Computed values

cubic TaN(100) with a tetragonal Ta2Ni(211) overlayer was studied in r2SCAN+rVV10, where its work of separation equals 3.50 J/m2, its minimum interfacial distance equals 2.05 Å and its contact potential equals 1.46 eV.
trigonal CaSb2O6(11-20) with a zircon-type TbAsO4(110) overlayer was studied in r2SCAN+rVV10, where its work of separation equals 1.32 J/m2, its minimum interfacial distance equals 2.08 Å and its dipole potential step across the interface equals 0.665 eV.
tetragonal Ba4Sb2O(001) with a tetragonal ZnGeP2(100) overlayer was studied in r2SCAN+rVV10, where its work of separation equals 1.22 J/m2, its minimum interfacial distance equals 2.58 Å and its dipole potential step across the interface equals 1.02 eV.
Within r2SCAN+rVV10, tetragonal Pd4Se(100) with a hexagonal LaCu2(10-11) overlayer is found to have a work of separation of 3.65 J/m2, a minimum interfacial distance of 2.44 Å and a contact potential of -1.69 eV.
Within r2SCAN+rVV10, Fd-3m Gd2Sn2O7(110) on Fd-3m Si(110) is found to have a work of separation of 1.79 J/m2, a minimum interfacial distance of 1.64 Å and a dipole potential step across the interface of -0.73 eV.
Within r2SCAN+rVV10, tetragonal CuInSe2(110) with an orthorhombic MoO3(100) overlayer is found to have a work of separation of 0.401 J/m2, a minimum interfacial distance of 1.96 Å and a dipole potential step across the interface of 1.34 eV.
delafossite PtCoO2(0001) with a rhombohedral SrSn2As2(0001) overlayer was studied in r2SCAN+rVV10, where its work of separation equals 3.09 J/m2, its minimum interfacial distance equals 2.51 Å and its contact potential equals -1.56 eV.
Within r2SCAN+rVV10, rhombohedral Ba2NF(0001) with a hexagonal MoTe2(0001) overlayer is found to have a work of separation of 0.387 J/m2 and a minimum interfacial distance of 3.04 Å.
Within r2SCAN+rVV10, cubic C(100) with a rhombohedral Ba3W2O9(01-12) overlayer is found to have a work of separation of 0.821 J/m2, a minimum interfacial distance of 1.28 Å and a dipole potential step across the interface of -2.09 eV.
Cmcm Pd3Te2(010) on I4/mmm In(101) was studied in r2SCAN+rVV10, where its work of separation equals 1.71 J/m2, its minimum interfacial distance equals 2.60 Å and its contact potential equals 0.799 eV.
Within r2SCAN+rVV10, tetragonal ZnGa2S4(100) with a bct In(001) overlayer (remark: this method failed a lab check: work of separation) is found to have a work of separation of 0.682 J/m2.
face-centered cubic Rh(110) with a trigonal Sb2Te(0001) overlayer was studied in r2SCAN+rVV10, where its work of separation equals 2.82 J/m2, its minimum interfacial distance equals 2.59 Å and its contact potential equals -0.140 eV.
cubic YB6(111) with a body-centered cubic Li(110) overlayer was studied in r2SCAN+rVV10, where its work of separation equals 1.52 J/m2, its minimum interfacial distance equals 2.22 Å and its contact potential equals -1.02 eV.
Within r2SCAN+rVV10, P63/mmc BaNiO3(10-10) on I4/mmm KAgO(101) is found to have a work of separation of 0.654 J/m2, a minimum interfacial distance of 2.67 Å and a dipole potential step across the interface of 0.569 eV.
C2/c PrNbO4(010) on Cmcm Ta3N5(110) was studied in r2SCAN+rVV10, where its work of separation equals 1.44 J/m2, its minimum interfacial distance equals 2.08 Å and its dipole potential step across the interface equals -0.913 eV.
monoclinic LaTaO4(100) with a face-centered cubic Pt(110) overlayer was studied in r2SCAN+rVV10 (remark: this method failed a lab check: work of separation), where its work of separation equals 1.75 J/m2.